Calculated properties

| crystal | symmetry | functional | magnetic moment per formula unit [μB] |
|---|---|---|---|
| CuGaTeS | Cc | HSEsol | 0.00 |
| LiLaB2O5 | C2221 | r²SCAN | 0.00 |
| CrPdAs | Pnma | r2SCAN-L | 3.09 |
| YbMgGe | Pnma | r²SCAN | 0.00 |